DFT results

| crystal | space group | theory | average net Bader charge per Ca atom [e] | average net Bader charge per Si atom [e] | average net Bader charge per Se atom [e] |
|---|---|---|---|---|---|
| orthorhombic Ca₂SiSe₄ | Ama2 | r2SCAN+rVV10 | 1.52 | 2.23 | -1.32 |